We ran r²SCAN on the neutral oxygen vacancy in TaAsO5 in Ama2 and found that its change in total supercell magnetisation on introducing a vacancy is 0.00 μB.
When CsCu2P in I41/amd (under 1 GPa) is calculated with HSE06, the (V − V_0)/V_0 is -2.088 %.
When K2PbZr3O8 in R3m is calculated with r²SCAN, the energy above the convex hull is 69 meV per atom, the E_coh per atom is 6.07 eV atom⁻¹, the theoretical density is 4.83 g/cm^3 and the spin-orbit-corrected formation energy per atom is -2.886 eV atom⁻¹.
When Nb2Pd3 in Immm is calculated with HSE06, the volume is 15.7 Å³ per atom.
When ZnAu2GeTe4 in I-42m is calculated with r2SCAN+rVV10, the D(E_F) with spin-orbit interaction is 0.12 per eV per atom.
We ran r2SCAN+rVV10 on TaBr2F2 in Immm and found that its heat of formation is -2.21 eV atom⁻¹.
We ran r2SCAN+rVV10 on Sr2PdAs3 in Fmmm and found that its DOS at E_F is 0.41 per eV per atom.
We ran r2SCAN+rVV10 on C16H10CrO6S in P21/m and found that its conduction-band density-of-states effective mass is 20 m₀, its effective DOS N_c (T = 300 K) is 2.3e+21 per cm³, its energy of the next conduction band above the lowest one is 0.00 eV, its hole effective mass m_p* is 9.0 m₀, its DOS effective mass m*_DOS (holes) is 6.4 m₀ and its N_v at 300 K is 4.1e+20 per cm³.
When CaBe13 in Fm-3c is calculated with r²SCAN, the ρ(300 K) is 16.0 μΩ·cm.
We ran r²SCAN on Ac2IF5 in Immm and found that its energy above the convex hull is 38 meV per atom, its E_coh per atom is 5.69 eV atom⁻¹, its theoretical density is 6.64 g/cm^3 and its spin-orbit-corrected formation energy per atom is -4.093 eV atom⁻¹.
When Ta2W3Mo2 in R-3m is calculated with r²SCAN, the absorptive part of the interband relative permittivity at 0.5 eV is 57, the absorptive part of the interband relative permittivity at 0.75 eV is 43, the absorptive part of the interband relative permittivity at 1 eV is 40, the absorptive part of the interband relative permittivity at 1.25 eV is 36, the absorptive part of the interband relative permittivity at 1.5 eV is 32 and the absorptive part of the interband relative permittivity at 2 eV is 26.
We ran r2SCAN+rVV10 on RbNaHfCl6 in P-31c and found that its V_zz(Cl) is 6.60 ×10²¹ V/m², its asymmetry parameter of the electric field gradient at Cl is 0.14, its magnitude of the Cl quadrupole coupling constant is 13.0 MHz and its maximum chlorine nuclear quadrupole resonance (NQR) frequency is 6.53 MHz.
We ran r2SCAN+U on Cs2K4Cu2O5 in C2 and found that its Néel temperature T_N is 2.7 K, its magnetic transition temperature from mean-field theory (MFT) is 38 K, its paramagnetic Curie temperature θ_p is 33 K, its bandwidth of spin-wave excitations is 38 meV, its highest magnon speed is 1.5 km/s and its min. magnon speed is 0.22 km/s.
When substitutional aluminum on the tin site in stannite-type Cu2ZnSnS4 (optimal growth conditions for forming the defect) is calculated with r2SCAN with HSE06 band edges, the formation energy for E_F in the middle of the band gap is 0.36 eV.
We ran r2SCAN with HSE06 band edges on an oxygen interstitial in orthorhombic BaGeO3 and found that its (-1/-2) CTL above the VBM is 3.26 eV and its (-1/-2) CTL below the CBM is 2.23 eV.
When p-type transport in Ag2ZnSnTeS3 in Cm is calculated with r2SCAN+SOC (remark: The undoped crystal's own electrons and holes change the coefficient by 10 μV/K or more up to 10¹⁹ per cm³ at 600 K and up to 10²⁰ at 900 K, and the second set's often at heavier doping and lower temperature too. Those values, of which some even have their sign reversed, hang on the gap, and on giving electrons and holes the same relaxation time. r2SCAN usually makes a gap too narrow. HSE06 gives these bands a gap of 0.89 eV), the maximum PF/τ at 300 K is 22 ×10¹⁰ W/(m K² s), the maximum PF/τ at 600 K is 41 ×10¹⁰ W/(m K² s) and the maximum PF/τ at 900 K is 52 ×10¹⁰ W/(m K² s).